## fcc Fe
SevenNet-l3i5 (machine-learned potential) results
remark: not the ground state
unit cell volume: 42.63 Å³
number of atoms in the cell: 4
volume per atom: 10.66 Å³

## BaGaGeSr (Amm2, no. 38)
PET-OMat-S (machine-learned potential) results
unit cell volume: 265.1 Å³
number of atoms in the cell: 8

## ZrPt3 (R-3m)
r2SCAN results
unit cell volume (hexagonal axes, 48 atoms): 781.4 Å³

## AlAs₂Ga (P3m1, no. 156)
PET-MAD-S 1.6 (machine-learned potential) results
unit cell volume: 91.57 Å³
number of atoms in the cell: 4
volume per atom: 22.89 Å³

## Ca6Pt5Ag (Cmmm)
r2SCAN results
unit cell volume: 513.1 Å³
number of formula units Z: 2

## Cs₄SSe (P4/mmm, no. 123)
r²SCAN+rVV10 results
unit cell volume (6 atoms): 276.7 Å³

## Ga₄SSeTe₂ (P3m1, no. 156)
PET-OMAD-S+D3(BJ) (machine-learned potential) results
unit cell volume: 197.7 Å³
number of atoms in the cell: 8
volume per atom: 24.71 Å³

## GeSi₃ (Cm, no. 8)
Tersoff (force field) results
unit cell volume: 495.4 Å³
number of formula units Z: 6

## Ga₃In₂P₅ (I4̄m2, no. 119)
PBEsol results
unit cell volume: 442.5 Å³
number of formula units Z: 2

## alpha-Ti
MACE-MPA-0 (machine-learned potential) results
unit cell volume (2 atoms): 34.56 Å³

## Br₈Ga₂KNa (R3̄, no. 148)
r²SCAN+rVV10 results
unit cell volume (hexagonal axes): 1120 Å³
number of atoms in the cell: 36
volume per atom: 31.12 Å³

## Co₁₂Li₂Ni₇ (P6̄, no. 174)
r2SCAN results
unit cell volume: 445.6 Å³
number of formula units Z: 2

## I₂Na₆OS (Fm3̄m, no. 225)
r2SCAN results
unit cell volume (Z = 4): 972.8 Å³

## CsH₂Rb (P4/mmm, no. 123)
PET-OMat-S (machine-learned potential) results
unit cell volume: 123.2 Å³
number of formula units Z: 1

## LiMg₂Sc₂ (I4/mmm, no. 139)
SevenNet-0 (machine-learned potential) results
remark: doubtful: it relaxed to a cell whose proportions differ from the given one's by over 8%
unit cell volume: 222.0 Å³
number of atoms in the cell: 10
volume per atom: 22.20 Å³

## Pt₂Te (P6₃/mmc, no. 194)
MS0 results
unit cell volume: 113.2 Å³
number of formula units Z: 2

## WInO4 (P21/c)
HSE06 results
unit cell volume: 143.9 Å³
number of atoms in the cell: 12
volume per atom: 11.99 Å³

## HgS₂Zn (R3m, no. 160)
rev-vdW-DF2 results
unit cell volume (hexagonal axes): 277.6 Å³
number of atoms in the cell: 12
volume per atom: 23.13 Å³

## CsSe₂V (C2/c, no. 15)
PBEsol results
unit cell volume: 508.1 Å³
number of formula units Z: 4
volume per atom: 31.75 Å³

## WMo3N4 (P-6m2)
LDA results
unit cell volume: 155.0 Å³
number of formula units Z: 2
volume per atom: 9.688 Å³

## Bi₂CoFeO₆ (C2/m, no. 12)
PBEsol results
unit cell volume: 223.0 Å³
number of atoms in the cell: 20
volume per atom: 11.15 Å³

## La₂RhSi₂ (C2/m, no. 12)
r2SCAN results
unit cell volume: 467.6 Å³
number of atoms in the cell: 20
volume per atom: 23.38 Å³

## Fe₆MnNi (P4/mmm, no. 123)
PBE results
unit cell volume (Z = 1): 92.99 Å³

## AgMgPtZn (F4̄3m, no. 216)
rMS-RPBEl results
unit cell volume (16 atoms): 250.7 Å³
volume per atom: 15.67 Å³